Formula, Space group, System, Functional, Remark, ΔE_f [eV/atom]
Pb4SSe3, R-3m, -, r²SCAN, -, -0.68
K2CuCl5, I4mm, -, optB86b-vdW, -, -1.38
CdZnTe2, P-4m2, -, r²SCAN, -, -0.56
RuRhPt2, I-4m2, -, r²SCAN, -, -0.01
yttrium pyrosilicate, P43212, -, LDA, doubtful: it includes the strain energy of another functional's geometry, -3.63
BiPtAlSe4, C2/m, -, r2SCAN+rVV10, -, -0.57
Sb2P2TeO8(PO4)2(P2O7), R-3, -, r2SCAN+rVV10, -, -1.91
Zr2RhGa3, Cm, -, r²SCAN, -, -0.72
Nb0.5Sc0.5B2, P6/mmm, random-alloy phase, r²SCAN, -, -0.95
Tl3Mo10O30, C2/m, -, r2SCAN+U, -, -1.85
Zr4N4At3Br, Fmm2, -, rVV10, -, -1.53
Au2PbGa2, P63/mmc, -, r²SCAN, -, -0.17